First-principles data

formula	symmetry	theory	mean free path at which the normalized cumulative κph reaches 0.5 at 300 K in r²SCAN+U BTE calculations [nm]	4-phonon to total scattering rate ratio τ_4ph⁻¹/τ_tot⁻¹ for heat-carrying modes (phonon BTE, r2SCAN+U, 300 K) [%]	increase in κL for isotopically pure versus natural material at 300 K in r2SCAN+U [%]
orthorhombic Li1 Mn1 O4 V1	No. 63	r2SCAN+U	21.7	6.7	0.2